{"formula": "monoclinic C7H4S3", "sg": "C2/c, No. 15", "xc": "HSE06", "calculated minimum direct energy gap [eV]": 2.41, "calculated band gap with SOC [eV]": 2.41}
{"formula": "monoclinic Cu3NbO4", "sg": "P2/c, No. 13", "xc": "r2SCAN", "calculated minimum direct energy gap [eV]": 1.19}
{"formula": "triclinic PbCrSn2Cl8", "sg": "P-1, No. 2", "xc": "HSE06", "calculated minimum direct energy gap [eV]": 3.00, "calculated band gap with SOC [eV]": 2.77}
{"formula": "rhombohedral Cu12VAs3S16", "sg": "R3c, No. 161", "xc": "r2SCAN", "calculated minimum direct energy gap [eV]": 0.72}